{"compound": "orthorhombic CuSi2O5", "space_group": "Pnma, no. 62", "method": "r²SCAN+U+rVV10", "incompressibility [GPa]": 72}